PBEsol predicts that Al5NiZr in P4/mmm has a cell volume V (Z = 1) of 111.8 Å³.

r²SCAN predicts that Li10GeP2S12 in P42mc has a volume of the conventional unit cell (50 atoms) of 968.1 Å³ and a volume per atom of 19.36 Å³.

r²SCAN predicts that Si2Se3 in C2 has a cell volume of 556.6 Å³, a number of formula units Z of 4 and a volume per atom of 27.83 Å³.

PBEsol predicts that scandium orthoaluminate in R32 has a cell volume V (hexagonal axes) of 302.3 Å³, a number of atoms in the cell of 30 and a volume per atom of 10.08 Å³.

MACE-MPA-0+D3(BJ) (machine-learned potential) predicts that cadmium gallium sulfide in Fd-3m has a unit-cell volume (56 atoms) of 1110 Å³.

r2SCAN+rVV10 gives BeNa2Si3 in Pmma a volume of the conventional unit cell (Z = 2) of 241.2 Å³.

PBEsol gives SnInAg10 in C2/m a unit cell volume (24 atoms) of 420.1 Å³.

HSE06+D3 gives rhombohedral BiI3 in R-3 a conventional cell volume (hexagonal axes) of 966.2 Å³ and a number of formula units Z of 6.

PBEsol gives SnGeSSe in R3m (remark: doubtful: it relaxed to a cell whose proportions differ from the given one's by over 8%) a unit cell volume (hexagonal axes) of 272.8 Å³, a number of formula units Z of 3 and a volume per atom of 22.74 Å³.

PBE gives cubic strontium zirconium oxide a unit cell volume of 72.25 Å³ and a number of atoms in the cell of 5.

r2SCAN+rVV10 predicts that zircon lutetium vanadate has a unit-cell volume (24 atoms) of 303.1 Å³.

r²SCAN gives ZrHfCS in P-3m1 a unit cell volume of 121.4 Å³, a number of atoms in the cell of 8 and a volume per atom of 15.18 Å³.

PBEsol predicts that Al3CuN2S2 in P-4m2 has a unit cell volume (Z = 1) of 110.6 Å³.

r²SCAN predicts that Ni2PtPdSi4 in Pm has a volume of the conventional unit cell (Z = 1) of 108.1 Å³.

PBE gives AuLa in Pm-3m a cell volume V (2 atoms) of 54.30 Å³ and a volume per atom of 27.15 Å³.

TM gives MgCaC3 in Pmn21 a unit cell volume of 143.6 Å³ and a number of formula units Z of 2.